Compound & Space group & System & Functional & Remark & Result \\
\hline
BeSiAsP & Cc & neutral P vacancy, P-rich & r2SCAN & - & unrelaxed formation energy 4.13 eV; change of net moment 1 μB \\
orthorhombic Cu$_3$PS$_4$ (copper thiophosphate) & Pmn2$_1$ & neutral V$_{Cu}$ defect, under Cu-rich growth conditions, 2a site at x = 0, y = 0.15, z = 0 & r2SCAN & - & unrelaxed formation energy 0.53 eV \\
orthorhombic FeGeTa & Pnma & neutral V$_{Fe}$ defect, Fe-rich conditions & r2SCAN & - & unrelaxed formation energy 1.29 eV; change of net moment 3 μB \\
rhombohedral Fe$_6$Ge$_4$Sc & R$\bar{3}$m & neutral V$_{Sc}$ defect, Sc-rich conditions & r2SCAN & - & unrelaxed formation energy 2.80 eV; change of net moment 0.0 μB \\
hexagonal WTe$_2$ (tungsten telluride) & P$\bar{6}$m2 & neutral V$_{Te}$ defect, Te-rich conditions & r2SCAN+rVV10 & Another defect let the crystal relax to a form that is 13 meV per atom lower, so the crystal is unstable at 0 K, and these numbers are for the undistorted form & unrelaxed formation energy 3.21 eV; change of net moment 0.0 μB \\
orthorhombic In$_2$PtSr & Cmcm & neutral V$_{In}$ defect, In-rich conditions & r2SCAN & - & unrelaxed formation energy 1.83 eV; change of net moment 0.0 μB \\
tetragonal Cu$_4$RbSe$_3$ & P4/mmm & neutral V$_{Cu}$ defect, Cu-rich conditions & r2SCAN & - & unrelaxed formation energy 0.34 eV; change of net moment 0.0 μB \\
luzonite-type In3GaAs4 & P-43m & neutral As vacancy, As-rich & r2SCAN+rVV10 & - & unrelaxed formation energy 2.90 eV \\
stannite CZGS & - & neutral V$_{Cu}$ defect, Cu-rich conditions & r2SCAN & - & unrelaxed formation energy 0.74 eV \\
tetragonal Ag$_2$BeSe$_4$Sn & I$\bar{4}$ & neutral V$_{Se}$ defect, Se-rich conditions & r2SCAN+rVV10 & - & unrelaxed formation energy 3.04 eV; change of net moment 0.0 μB \\
hexagonal GaPtZr & P$\bar{6}$2c & neutral V$_{Ga}$ defect, Ga-rich conditions & r2SCAN & ends as Pt on Ga's site beside a vacancy of Pt & unrelaxed formation energy 2.73 eV; change of net moment 0.0 μB \\
tetragonal Cu$_2$O$_4$Y & I4$_1$/a & neutral V$_{Y}$ defect, Y-rich conditions & r2SCAN & - & unrelaxed formation energy 13.42 eV; change of net moment 1 μB \\
tetragonal Si$_3$Y & I4/mmm & neutral V$_{Si}$ defect, 16m position at fractional coordinates 0.19, 0.19, 0.39, under silicon-rich conditions & r2SCAN & - & unrelaxed formation energy 0.43 eV \\
cubic N$_8$NbTi$_7$ & Fm$\bar{3}$m & neutral V$_{Ti}$ defect, Wyckoff position 24d at (0, 0.25, 0.25), in the Ti-rich limit & r2SCAN & - & unrelaxed formation energy 3.55 eV; change of net moment 0.0 μB \\
La4Mg7Ge6 & C2/m & neutral Ge vacancy, site 4i at 0.35 0 0.47, Ge-rich & r2SCAN & - & unrelaxed formation energy 2.86 eV; change of net moment 0.1 μB \\
triclinic Gd$_3$O$_{12}$Y$_5$ & P1 & neutral V$_{O}$ defect, under O-rich growth conditions, 1a site at x = 0.01, y = 0.75, z = 0.96 & r2SCAN & - & unrelaxed formation energy 7.01 eV; change of net moment 0.0 μB \\